With r²SCAN+rVV10, we obtain for Be(10-10) on GaBO3(10-14) a minimum atom–atom distance between film and substrate of 1.64 Å and an interface dipole barrier of 0.19 eV.
Calculations on TaIr3(110) on rhombohedral LaAlO3(10-14) with r²SCAN+rVV10 yield a minimum atom–atom distance between film and substrate of 1.93 Å and an interface dipole barrier of 0.250 eV.
With r²SCAN+rVV10, we obtain for P6/mmm TaB2(0001) on P63/mmc GaSe(0001), fit 2 a minimum atom–atom distance between film and substrate of 2.52 Å and an interface dipole barrier of -0.0598 eV.
Calculations on ZnGa2O4(100) on Ge(100) with r²SCAN+rVV10 yield a minimum atom–atom distance between film and substrate of 1.75 Å and an interface dipole barrier of 1.06 eV.
With r²SCAN+rVV10, we obtain for C2/m TaAs2(10-1) on P42/mnm TaO2(110) a minimum atom–atom distance between film and substrate of 2.08 Å and a contact potential difference Φ(film) − Φ(substrate) of 1.75 eV.
With r²SCAN+rVV10, we obtain for R-3m RbErO2(10-14) on P41212 SiO2(100) a minimum atom–atom distance between film and substrate of 1.60 Å and an interface dipole barrier of -1.79 eV.
With r²SCAN+rVV10, we obtain for Ti5Se4(100) on GaSb(110) a minimum atom–atom distance between film and substrate of 2.66 Å and an interface dipole barrier of -1.16 eV.
Calculations on P63/mmc Hf2S(10-10) on F-43m BeTe(110) with r²SCAN+rVV10 yield a minimum atom–atom distance between film and substrate of 2.04 Å and an interface dipole barrier of 0.241 eV.
With r²SCAN+rVV10, we obtain for In(110) on hexagonal CdS(11-20) a minimum atom–atom distance between film and substrate of 2.59 Å and an interface dipole barrier of -0.85 eV.
Calculations on TaP(001) on TaN(10-10) [P-6m2] with r²SCAN+rVV10 yield a minimum atom–atom distance between film and substrate of 2.03 Å.
With r²SCAN+rVV10, we obtain for Os(0001) on Ca4Bi2O(001) a minimum atom–atom distance between film and substrate of 2.88 Å and an interface dipole barrier of 2.61 eV.
With r²SCAN+rVV10, we obtain for I4/mcm Fe2B(001) on P21 HfZrO4(001) [ferroelectric hafnia (100)] a minimum atom–atom distance between film and substrate of 1.96 Å and an interface dipole barrier of 0.471 eV.
Calculations on FeNi(100) on CoCr2O4(110) with r²SCAN+rVV10 yield a minimum atom–atom distance between film and substrate of 1.84 Å and an interface dipole barrier of -0.70 eV.
Calculations on TaP(103) on Ag3AsS4(010), fit 2 with r²SCAN+rVV10 yield a minimum atom–atom distance between film and substrate of 2.15 Å and an interface dipole barrier of -0.514 eV.
Calculations on hexagonal YSi2(11-20) on AgInS2(101) with r²SCAN+rVV10 yield a minimum atom–atom distance between film and substrate of 2.30 Å and an interface dipole barrier of -1.02 eV.
Calculations on TiN(100) on CsPbF3(100) with r²SCAN+rVV10 yield a minimum atom–atom distance between film and substrate of 2.10 Å.
With r²SCAN+rVV10, we obtain for Fm-3m Cu(111) on P42/mnm SnO2(101), fit 2 a minimum atom–atom distance between film and substrate of 1.94 Å and an interface dipole barrier of -0.905 eV.
Calculations on Hf(10-10) on Si2N2O(110) with r²SCAN+rVV10 yield a minimum atom–atom distance between film and substrate of 2.13 Å and an interface dipole barrier of -0.24 eV.
Calculations on Fd-3m LaRh2(100) on Pa-3 RuS2(100) with r²SCAN+rVV10 yield a minimum atom–atom distance between film and substrate of 2.25 Å and an interface dipole barrier of -1.28 eV.
Calculations on TmAu(110) on Zn2SnO4(010) [spinel (110)] with r²SCAN+rVV10 yield a minimum atom–atom distance between film and substrate of 2.03 Å and an interface dipole barrier of -0.46 eV.
With r²SCAN+rVV10, we obtain for In(101) on LaOF(001) a minimum atom–atom distance between film and substrate of 2.41 Å and an interface dipole barrier of -0.0815 eV.
Calculations on P4/mmm TiAlN2(001) [rock salt (100)] on Pca21 ZrO2(110) with r²SCAN+rVV10 yield a minimum atom–atom distance between film and substrate of 1.89 Å and an interface dipole barrier of -0.97 eV.
With r²SCAN+rVV10, we obtain for PdTe2(0001) on tetragonal BaTiO3(100) a minimum atom–atom distance between film and substrate of 3.07 Å and an interface dipole barrier of -0.18 eV.
Calculations on Ni3Sn4(100) on AgAlS2(110) with r²SCAN+rVV10 yield a minimum atom–atom distance between film and substrate of 2.12 Å and an interface dipole barrier of -0.849 eV.
With r²SCAN+rVV10, we obtain for TiAl(001) on CaHBr(001) a minimum atom–atom distance between film and substrate of 2.77 Å and an interface dipole barrier of 1.79 eV.
With r²SCAN+rVV10, we obtain for Ir4Si5(001) on CsN3(112) a minimum atom–atom distance between film and substrate of 1.77 Å and an interface dipole barrier of 2.45 eV.
With r²SCAN+rVV10, we obtain for Pn-3m SiC2N4(111) on P63/mmc Sc2O2S(0001) a minimum atom–atom distance between film and substrate of 1.64 Å.
With r²SCAN+rVV10, we obtain for I4/mmm TiGa3(112) on Pca21 ZrO2(100) a minimum atom–atom distance between film and substrate of 1.94 Å and an interface dipole barrier of 0.06 eV.
With r²SCAN+rVV10, we obtain for Fe(110) on Ta2O5(100) a minimum atom–atom distance between film and substrate of 1.92 Å and an interface dipole barrier of -0.22 eV.
Calculations on Pd4S(001) on Dy2O3(110) with r²SCAN+rVV10 yield a minimum atom–atom distance between film and substrate of 2.06 Å and an interface dipole barrier of 1.88 eV.
Calculations on PdTe(10-10) on BaZrO3(100), fit 2 with r²SCAN+rVV10 yield a minimum atom–atom distance between film and substrate of 2.05 Å and an interface dipole barrier of 2.42 eV.
With r²SCAN+rVV10, we obtain for YGa2(10-11) on hexagonal Si3N4(10-10) a minimum atom–atom distance between film and substrate of 2.13 Å and an interface dipole barrier of -0.64 eV.